Simulation summary

Q: What does r2SCAN give for tetragonal Y-Pt-Ga-Al compound Y₂Pt₃GaAl₄ in P4̄m2?
A: The mean Bader atomic volume of yttrium is 15.8 Å^3, the mean Bader atomic volume of platinum is 33.6 Å^3, the mean Bader atomic volume of gallium is 21.3 Å^3 and the mean Bader atomic volume of aluminum is 7.6 Å^3.

Task: estimate the r²SCAN+rVV10 result for Cs4SnO4 in P21/c.
Answer: electron density-of-states effective mass 0.38 m_0, Nc at 300 K 5.9e+18 cm⁻³, splitting between the lowest and second-lowest conduction bands 1.12 eV, mh 17 m_0, hole DOS mass mdh 15 m_0 and effective valence band density of states (300 K) 1.5e+21 cm⁻³

Task: estimate the r²SCAN+rVV10, against HSE06's band edges result for Na on Cd's site in Cd3BeSe4 in P-43m.
Answer: acceptor level above the VBM 0.47 eV and depth of the defect's deepest level from the nearer band edge 0.47 eV

Task: estimate the r²SCAN+rVV10 result for triclinic AuSeO₃ in P1̄.
Answer: energy above the ground-state hull 68 meV/atom, cohesive energy 3.48 eV per atom, density ρ 6.65 g/cc and SOC-corrected formation energy -0.466 eV per atom

Q: What does r2SCAN give for tetragonal BiCaO₂At in I4mm?
A: The average QTAIM charge of Ca is 1.57 e, the average QTAIM charge of Bi is 1.79 e, the average QTAIM charge of O is -1.32 e and the average QTAIM charge of At is -0.72 e.

Task: estimate the r2SCAN result for tetragonal Y-Ta-Nb-Sn compound Y₂TaNbSn₂ in P4̄m2.
Answer: volume 23.9 A^3/atom

Q: What does r2SCAN give for orthorhombic Ti₃BO in Cmcm?
A: The unscreened Drude plasma energy is 3.08 eV, the smallest eigenvalue of the unscreened plasma frequency tensor is 2.73 eV, the first (lowest) plasmon energy is 12.99 eV, the fraction of incident sunlight absorbed by an opaque specimen is 46 %, the VLT (10 nm film) is 27 % and the spectral width of the hyperbolic regime is 0.00 eV.

Q: What does r²SCAN+rVV10 give for monoclinic KPHSe₃ in C2/m?
A: The heat of formation is -0.51 eV per atom.

Q: What does r2SCAN give for tetragonal Sc-Rh-Ir-Sn compound ScRhIrSn in I4̄m2 (remark: metallic, and in good metals electrons carry most of the heat)?
A: The bulk-to-shear modulus ratio is 2.03, the vl is 5.18 km/s, the transverse sound velocity is 2.82 km/s, the vm is 3.15 km/s, the characteristic Debye temperature Θ is 369 K and the minimum lattice thermal conductivity is 0.93 W/m-K.

Q: What does r2SCAN give for Ni6IrPt in P4/mmm?
A: The lightness in the CIE L*a*b* color space is 87, the a* (CIELAB colour) is 0.00, the CIE 1976 b* coordinate is 0.00 and the C*ab is 1.

Q: What does r2SCAN give for CaCuW2O8 in P-1?
A: The total magnetic moment per atom is 0.00 Bohr magnetons per atom.

Task: estimate the r²SCAN shifted to the HSE06 gap result for BiRhF6 in R-3.
Answer: E_onset (direct absorption, α = 1/μm) 4.10 eV, computed absorption edge offset above Eg 0.41 eV, E_onset (direct absorption, α = 10/μm) 4.25 eV, direct absorption coefficient at 589 nm 0.00 per μm and limiting efficiency of a 0.5-micrometre-thick solar cell based on the direct absorption spectrum 0.0 %

Task: estimate the r2SCAN result for Ti4BBi2 in I4/mcm.
Answer: nearest-neighbour bond length d(Ti–B) 2.38 Å and nearest-neighbour bond length d(Ti–Bi) 2.88 Å

Task: estimate the PET-OMat-S+D3(BJ) (machine-learned potential) result for CsRb2CdF5 in Immm (-1.5% biaxial strain in the (100) plane).
Answer: volume 21.0 A^3/atom

Q: What does r²SCAN+rVV10 give for C6H21BN3P in Cc?
A: The hydrostatic pressure coefficient of the energy gap is 283 meV/GPa, the computed ∂Eg/∂(ln V) is -2.86 eV, the computed V(∂Eg^dir/∂V) is -3.04 eV and the modulus of hydrostatic compression is 10.1 GPa.

Task: estimate the r²SCAN with spin–orbit coupling result for CrMn2Co in P4/mmm.
Answer: Co orbital moment for magnetization along the c axis 0.046 μB and orbital moment per Co atom (M ∥ a) 0.046 μB